Calculated properties

DFT-r2SCAN gives Pt₆Zr₇Y₃ (Amm2) a conventional cell volume (Z = 2) of 668.5 Å³.
DFT-PBEsol gives MoTi₅Sb₂ (P4̄m2) a conventional cell volume (8 atoms) of 134.2 Å³.
DFT-r2SCAN gives ZnSnSi₂O₆ (C2/c) a conventional cell volume (40 atoms) of 531.8 Å³ and a volume per atom of 13.29 Å³.
r2SCAN+rVV10 gives Pb₂Ni₂BaO₇ (I4/mmm) (remark: not the ground state) a conventional cell volume (24 atoms) of 316.9 Å³.
DFT-PBEsol predicts that AuNi₄La (P6̄m2) has a conventional cell volume (Z = 1) of 91.61 Å³ and a volume per atom of 15.27 Å³.
DFT-r2SCAN gives Zn₃CuBa₃ (C2/m) a conventional cell volume (28 atoms) of 861.3 Å³ and a volume per atom of 30.76 Å³.
DFT-PBEsol predicts that InPt₃C (Pm3̄m) has a conventional cell volume (Z = 1) of 74.00 Å³.
DFT-PBEsol gives SnAuSc (P6₃/mmc) a conventional cell volume (Z = 2) of 120.6 Å³.